First-principles data

| formula | symmetry | theory | result |
|---|---|---|---|
| Mg6La4LiAg | Fmm2 | r²SCAN | unit cell volume 1314 Å³; number of atoms in the cell 48 |
| CdPbCaO2Cl2 | Cm, monoclinic | r²SCAN | unit cell volume (14 atoms) 291.6 Å³ |
| α-quartz SiO2 | P3221 | GGA-PBEsol | unit cell volume (Z = 3) 116.1 Å³ |
| FeSb2 | Pnnm | SevenNet-l3i5 (machine-learned potential) | unit cell volume (Z = 2) 121.2 Å³ |
| intermetallic Sc5PdCu4 | P4/mmm, tetragonal | r²SCAN | unit cell volume (10 atoms) 171.4 Å³ |
| LaCuO3 | R-3c | LDA | unit cell volume (hexagonal axes, 30 atoms) 328.7 Å³ |
| Pd2Te2IBr3 | Pm, monoclinic | rev-vdW-DF2 | unit cell volume 225.9 Å³; number of atoms in the cell 8 |
| CuPt-ordered AlGaAs2 | - | r²SCAN | unit cell volume (hexagonal axes) 274.0 Å³; number of formula units Z 3 |
| intermetallic Ti4Ni2Ga5 | P2/m, monoclinic | r²SCAN | unit cell volume 162.9 Å³; number of formula units Z 1 |
| tin(IV) sulfide (SnS2) | Fd-3m, cubic | PET-OMAD-S+D3(BJ) (machine-learned potential) | unit cell volume 1042 Å³; number of formula units Z 16 |
| Sn3SiGe4 | P3m1, trigonal | PET-OMat-S (machine-learned potential) | unit cell volume 224.3 Å³; number of atoms in the cell 8 |
| CdZnSe2 | Pmc21 | r²SCAN | unit cell volume 205.2 Å³; number of formula units Z 2 |